Ga$_{2}$SiS (I$\bar{4}$2d), substitutional Mg impurity at the Ga site
functional: r2SCAN with HSE06 band edges
emission width at 300 K (electron capture at charge 0): 0.28 eV

Ba$_{3}$W$_{2}$O$_{9}$ (R$\bar{3}$c), O vacancy, site 18e at 0.85 0 0.25
functional: r2SCAN with HSE06 band edges
remark: further charges may be stable
emission width at 300 K (hole capture at charge +1): 0.73 eV

wurtzite cadmium sulfide, substitutional Co impurity at the Cd site
functional: r2SCAN+rVV10 with HSE06 band edges
emission width at 300 K (electron capture at charge +1): 0.29 eV